Calculated properties

| Crystal | Space group | Theory | Remark | Result |
|---|---|---|---|---|
| ordered GaSb0.75As0.25 | I-42m | r²SCAN + SOC | The undoped crystal's own electrons and holes change the coefficient by 10 μV/K or more up to 10¹⁸ per cm³ at 600 K and up to 10¹⁹ at 900 K, and the second set's often at heavier doping and lower temperature too. Those values, of which some even have their sign reversed, hang on the gap, and on giving electrons and holes the same relaxation time. r2SCAN usually makes a gap too narrow. HSE06 gives these bands a gap of 0.73 eV | undoped Seebeck coefficient (300 K) -417 μV/K; undoped Seebeck coefficient (600 K) -207 μV/K; undoped Seebeck coefficient (900 K) -151 μV/K |
| Ca3LaP2N | Immm | r²SCAN + SOC | The undoped crystal's own electrons and holes change the coefficient by 10 μV/K or more up to 10¹⁸ per cm³ at 900 K, and the second set's often at heavier doping and lower temperature too. Those values hang on the gap, and on giving electrons and holes the same relaxation time. r2SCAN usually makes a gap too narrow. HSE06 gives these bands a gap of 1.41 eV | undoped Seebeck coefficient (600 K) -89 μV/K; undoped Seebeck coefficient (900 K) -32 μV/K |
| AgBiZnO4 | Imma | HSE06 + SOC | - | undoped Seebeck coefficient (c, 300 K) -541 μV/K; undoped Seebeck coefficient (c, 600 K) -266 μV/K; undoped Seebeck coefficient (c, 900 K) -190 μV/K |
| Ag2HgGeS4 | Pc | HSE06 + SOC | - | undoped Seebeck coefficient (900 K) -690 μV/K |
| Cu2CdGeSeS3 | Cm | r²SCAN + SOC | The undoped crystal's own electrons and holes change the coefficient by 10 μV/K or more up to 10¹⁸ per cm³ at 600 K and up to 10¹⁹ at 900 K, and the second set's often at heavier doping and lower temperature too. Those values, of which some even have their sign reversed, hang on the gap, and on giving electrons and holes the same relaxation time. r2SCAN usually makes a gap too narrow. HSE06 gives these bands a gap of 1.40 eV | undoped Seebeck coefficient (600 K) -339 μV/K; undoped Seebeck coefficient (900 K) -216 μV/K |
| Zr3Ni4Ge4 | Immm | HSE06 + SOC | - | undoped Seebeck coefficient (300 K) 10 μV/K; undoped Seebeck coefficient (600 K) 19 μV/K; undoped Seebeck coefficient (900 K) 20 μV/K |
| CuGaOS | P21/c | HSE06 + SOC | - | undoped Seebeck coefficient (900 K) -515 μV/K |
| half-Heusler ZrNiGe | - | HSE06 + SOC | - | undoped Seebeck coefficient (600 K) -177 μV/K; undoped Seebeck coefficient (900 K) -131 μV/K |